Simulation summary

Compound & Symmetry & Method & Remark & Result \\
\hline
Mg$_6$SSe$_5$ & C2/m & DFT-r2SCAN & - & root-mean-square displacement of Mg along one axis at 0 K 0.062 Å; root-mean-square displacement of Se along one axis at 0 K 0.042 Å; root-mean-square displacement of S along one axis at 0 K 0.053 Å \\
CGe$_{14}$Si & P3m1 & PET-OMat-S (machine-learned potential) & without LO-TO splitting & ω$_{max}$(Γ) 571 cm^-1 \\
Pd$_5$SrTe$_2$ & Immm & DFT-r2SCAN & - & DOS at E$_F$ with SOC 0.54 per eV per atom \\
amorphous Zn80Sn20 oxide & - & r2SCAN+rVV10 & a learned potential made the glass & dielectric constant (electronic part) 4.31; static dielectric constant κ 14.0 \\